Calculated properties

crystal & symmetry & case & method & remark & result \\
\hline
Al2Np2O5 & P4/mmm & - & r²SCAN & - & nearest-neighbour bond length d(Al–O) 1.87 Å; nearest-neighbour bond length d(Np–O) 2.61 Å \\
Ti2MoRu & P4/mmm & - & r²SCAN & - & interband contribution to ε_2 at 0.5 eV 71; interband contribution to ε_2 at 0.75 eV 47; interband contribution to ε_2 at 1 eV 23; interband contribution to ε_2 at 1.25 eV 18; interband contribution to ε_2 at 1.5 eV 15; interband contribution to ε_2 at 2 eV 29 \\
Mn2FeWO6 & P1 & 300 K & r²SCAN+U & - & median MFP of heat-carrying phonons 29 nm; κ-weighted median phonon speed 2.7 km s⁻¹; median heat-carrier lifetime 9.0 ps \\
CsSrCrF6 & Imma & - & r²SCAN+U & - & calculated direct band gap 3.45 eV \\
wurtzite ZnO & P63mc & lithium–magnesium defect pair (Li_Zn–Mg_Zn) & HSE & Li_Zn probably holds its hole too weakly here & E_b (> 0 is attractive) for Li_Zn^-1 + Mg_Zn^0 → (Li_Zn-Mg_Zn)^-1 -0.01 eV \\
Nb4AlSb2 & I4/mcm & - & r²SCAN & - & average atomic basin volume of niobium from Bader analysis 17.2 Å³; average atomic basin volume of aluminum from Bader analysis 11.7 Å³; average atomic basin volume of antimony from Bader analysis 28.1 Å³ \\
Ba2HfReN5 & P21/c & - & r²SCAN & - & volumetric mass density 7.51 g/cc; decomposition energy (negative if stable) 51 meV/atom; cohesive energy 5.72 eV atom⁻¹ \\
Ir2CuPt & Fm-3m & - & DFT-LDA & - & frequency of the lowest Γ-point optical mode (negative values denote imaginary frequencies) 80.05 cm-1 \\
Cs4Sn4BrCl11 & Pm & - & HSE & - & formation energy -1.49 eV atom⁻¹ \\
TiW5Si4 & P4/mmm & - & r²SCAN & - & volumetric mass density 12.40 g/cc; avg. NN distance r_NN 2.644 Å; lattice parameter along the a axis 3.216 Å; cell parameter along the c axis 13.97 Å; mean distance between the W site and its first-shell neighbors 2.821 Å \\
Sr2CrRuO6 & C2/m & - & r²SCAN+U & - & energy above the convex hull 0.0 meV/atom; volumetric mass density 5.99 g/cc \\
CdAl6SiSb8 & P-42m & - & a learned potential, Reuss's bound at 300 K, on a structure that the potential relaxed and DFT didn't & - & MLFF Reuss bound on the bulk modulus at T = 300 K 56.7 GPa \\
MgIn2P2 & P63/mmc & at 300 K & r²SCAN & - & median MFP of heat-carrying phonons 18 nm; κ-weighted median phonon speed 2.3 km s⁻¹; median heat-carrier lifetime 7.7 ps \\
amorphous In74Mg26 oxide & - & - & r²SCAN with HSE06's shift & a learned potential made the glass & refractive index n at λ = 633 nm 2.058 \\
V3(PO4)2 & P21/c & - & r²SCAN+U & - & bulk elastic modulus 66 GPa \\
Y2NiGaGe5 & Amm2 & - & r²SCAN & - & nickel electric field gradient (V_zz) -1.98 ×10²¹ V/m²; (V_xx − V_yy)/V_zz at the Ni site 0.45; unsigned quadrupole coupling constant (QCC) of Ni 7.74 MHz; highest-frequency Ni NQR line 4.00 MHz; gallium electric field gradient (V_zz) 10.4 ×10²¹ V/m²; (V_xx − V_yy)/V_zz at the Ga site 0.65 \\